Simulation summary

Crystal	Symmetry	Theory	Mean distance from Br to its 2 nearest neighbours [Å]
PtBr2	P21/c	r2SCAN meta-GGA	2.448